Calculated properties

At the HSE12 level, Be3ZnTe3S (space group R3m) (ordered Cm structure with 50% unlike-atom pairs) (remark: doubtful: it includes the strain energy of another functional's geometry) shows an E − E(R3m ordering) of -0.008 meV/atom.